Computed values

Q: What does r2SCAN+rVV10 give for C15H11NS in Cmc21?
A: The C44 is 4.8 GPa, the C55 is 2.7 GPa and the C66 is 7.8 GPa.

Task: estimate the DFT-r2SCAN result for MgCo2Sn2 in Pmmn.
Answer: C44 60.5 GPa, C55 59.0 GPa and C66 46.7 GPa

Task: estimate the DFT-r2SCAN result for AgAuZn6 in R-3.
Answer: C11 157 GPa, C12 84.5 GPa, C13 65.8 GPa, C33 164 GPa, C44 30.8 GPa and C14 4.1 GPa

Task: estimate the DFT-r2SCAN result for GaSr2Ge in Amm2.
Answer: C11 87.6 GPa, C12 19.9 GPa, C13 18.4 GPa, C22 75.3 GPa, C23 20.4 GPa and C33 66.3 GPa

Q: What does r2SCAN+rVV10 give for BaSb2F12 in P-1?
A: The C24 is 1.2 GPa, the C25 is -2.3 GPa, the C26 is -4.4 GPa, the C34 is 1.0 GPa, the C35 is -6.0 GPa and the C36 is 3.9 GPa.

Q: What does DFT-r2SCAN give for Pt2Pd2Rh in C2/m?
A: The C44 is 117 GPa, the C55 is 70.1 GPa, the C66 is 115 GPa, the C15 is -30.3 GPa, the C25 is -0.4 GPa and the C35 is 34.4 GPa.

Q: What does DFT-r2SCAN give for GaY3O in Cmcm?
A: The C11 is 146 GPa, the C12 is 50.5 GPa, the C13 is 54.9 GPa, the C22 is 141 GPa, the C23 is 54.0 GPa and the C33 is 166 GPa.

Q: What does DFT-r2SCAN give for VMg2Y3S8 in R-3m?
A: The C11 is 110 GPa, the C12 is 53.2 GPa, the C13 is 44.1 GPa, the C33 is 113 GPa, the C44 is 23.3 GPa and the C14 is 6.9 GPa.

Task: estimate the DFT-r2SCAN result for Pt9Pd2Mn in P4/mmm.
Answer: C11 305 GPa, C12 216 GPa, C13 206 GPa, C33 305 GPa, C44 89.7 GPa and C66 102 GPa

Q: What does DFT-r2SCAN give for Sc4InC2Bi in P-6m2?
A: The C11 is 192 GPa, the C12 is 62.3 GPa, the C13 is 41.8 GPa, the C33 is 173 GPa and the C44 is 47.4 GPa.

Task: estimate the DFT-r2SCAN result for YAgSeS in R-3m.
Answer: C11 89.4 GPa, C12 63.6 GPa, C13 51.5 GPa, C33 94.4 GPa, C44 26.2 GPa and C14 -5.6 GPa

Q: What does DFT-r2SCAN give for AlGa5In2 in P-1?
A: The C24 is 0.8 GPa, the C25 is -0.2 GPa, the C26 is -3.4 GPa, the C34 is -11.9 GPa, the C35 is 10.9 GPa and the C36 is -5.1 GPa.

Task: estimate the DFT-r2SCAN result for Ru2Ta2SbAs in Pm.
Answer: C44 76.5 GPa, C55 71.8 GPa, C66 71.4 GPa, C15 0.0 GPa, C25 7.6 GPa and C35 -7.0 GPa

Q: What does DFT-r2SCAN give for CrHfB2 in Amm2?
A: The C11 is 556 GPa, the C12 is 101 GPa, the C13 is 113 GPa, the C22 is 440 GPa, the C23 is 163 GPa and the C33 is 394 GPa.

Task: estimate the r2SCAN+rVV10 result for CrAuTe4 in P2/m.
Answer: C44 28.1 GPa, C55 28.6 GPa, C66 29.6 GPa, C15 4.5 GPa, C25 -17.5 GPa and C35 2.1 GPa

Q: What does r2SCAN+rVV10 give for MgSb2Te4 in C2/m?
A: The C46 is 5.3 GPa.

Q: What does DFT-r2SCAN give for Ga2Pt4NiSc in P4/mmm?
A: The C11 is 253 GPa, the C12 is 173 GPa, the C13 is 161 GPa, the C33 is 275 GPa, the C44 is 63.7 GPa and the C66 is 104 GPa.

Q: What does r2SCAN+U give for V2MnAg2BaO8 in P-3?
A: The C11 is 146 GPa, the C12 is 85.7 GPa, the C13 is 59.2 GPa, the C33 is 110 GPa, the C44 is 29.4 GPa and the C14 is -6.4 GPa.

Q: What does DFT-r2SCAN give for BaCa2Si6 in Immm?
A: The C11 is 67.3 GPa, the C12 is 34.7 GPa, the C13 is 42.3 GPa, the C22 is 97.8 GPa, the C23 is 43.5 GPa and the C33 is 132 GPa.

Task: estimate the DFT-r2SCAN result for TiCr3Ga2C2 in P3m1.
Answer: C11 266 GPa, C12 79.9 GPa, C13 68.7 GPa, C33 270 GPa, C44 104 GPa and C14 -3.8 GPa

Task: estimate the r2SCAN+rVV10 result for SnMnAg2Se4 in Pmn21.
Answer: C44 10.8 GPa, C55 9.1 GPa and C66 8.2 GPa

Q: What does DFT-r2SCAN give for V2PdC in R-3m?
A: The C11 is 400 GPa, the C12 is 132 GPa, the C13 is 125 GPa, the C33 is 410 GPa, the C44 is 74.6 GPa and the C14 is 32.3 GPa.

Q: What does DFT-r2SCAN give for Ga2MgO4 in Cm?
A: The C44 is 87.0 GPa, the C55 is 83.9 GPa, the C66 is 108 GPa, the C15 is 25.2 GPa, the C25 is -30.2 GPa and the C35 is -3.5 GPa.

Task: estimate the DFT-r2SCAN result for GaNb4GeC2 in P-6m2.
Answer: C11 295 GPa, C12 118 GPa, C13 164 GPa, C33 272 GPa and C44 156 GPa